Computed values

defect chalcopyrite Al2HgTe4 by r²SCAN+rVV10 and r²SCAN -> frequency of the most intense Raman mode 103 cm-1, % of total integrated Raman intensity in the dominant peak 58, Raman scattering efficiency of the most intense mode 6800 ×10⁻⁹ per cm per sr, Raman scattering efficiency integrated over the whole spectrum 12000 ×10⁻⁹ per cm per sr, average electronic dielectric constant 8.28
MgSiAsP (I212121) by r2SCAN -> frequency of the most intense Raman mode 196 cm-1, % of total integrated Raman intensity in the dominant peak 19, Raman scattering efficiency of the most intense mode 300 ×10⁻⁹ per cm per sr, Raman scattering efficiency integrated over the whole spectrum 1600 ×10⁻⁹ per cm per sr, average electronic dielectric constant 8.19